First-principles data

Task: estimate the DFT-r2SCAN result for GaLaNi [Pnma].
Answer: Ni–Ga nearest-neighbor distance 2.46 angstrom and La–Ni nearest-neighbor distance 2.94 angstrom

Task: estimate the DFT-r2SCAN result for CrGaV [C2/m].
Answer: distance between nearest chromium atoms 2.49 angstrom, V–Cr nearest-neighbor distance 2.52 angstrom and distance between nearest gallium atoms 2.59 angstrom

Task: estimate the DFT-r2SCAN result for Hf₅NbZn₄ [P4/mmm].
Answer: Hf–Zn nearest-neighbor distance 2.85 angstrom and Hf–Nb nearest-neighbor distance 2.92 angstrom

Task: estimate the DFT-r2SCAN result for Ge₂La₆RuS₁₄ [P3].
Answer: Ge–S nearest-neighbor distance 2.18 angstrom, Ru–S nearest-neighbor distance 2.50 angstrom and La–S nearest-neighbor distance 2.81 angstrom

Task: estimate the DFT-r2SCAN result for GeO2 [C2221].
Answer: Ge–O nearest-neighbor distance 1.72 angstrom

Q: What does DFT-r2SCAN give for GdNaO₂ [I4₁/amd]?
A: The Gd–O nearest-neighbor distance is 2.32 angstrom and the Na–O nearest-neighbor distance is 2.34 angstrom.

Q: What does r2SCAN+rVV10 give for KAuSe3 [C2/c]?
A: The Au–Se nearest-neighbor distance is 2.42 angstrom, the distance between nearest selenium atoms is 2.42 angstrom and the K–Au nearest-neighbor distance is 3.23 angstrom.

Task: estimate the DFT-r2SCAN result for MgAg2Al [P4/mmm].
Answer: Ag–Al nearest-neighbor distance 2.80 angstrom and Mg–Ag nearest-neighbor distance 2.80 angstrom

Task: estimate the r2SCAN+rVV10 result for InPaBr6 [C2/m].
Answer: Pa–Br nearest-neighbor distance 2.70 angstrom and In–Br nearest-neighbor distance 3.19 angstrom

Task: estimate the DFT-r2SCAN result for Bi2MgO5 [P21/c].
Answer: Mg–O nearest-neighbor distance 2.00 angstrom and Bi–O nearest-neighbor distance 2.05 angstrom

Task: estimate the DFT-r2SCAN result for Ca₂Ir₃Nb [P6₃/mmc].
Answer: Nb–Ir nearest-neighbor distance 2.64 angstrom and distance between nearest calcium atoms 2.92 angstrom

Q: What does DFT-r2SCAN give for BiGeLa₄ [P2₁/m]?
A: The La–Ge nearest-neighbor distance is 3.06 angstrom and the La–Bi nearest-neighbor distance is 3.37 angstrom.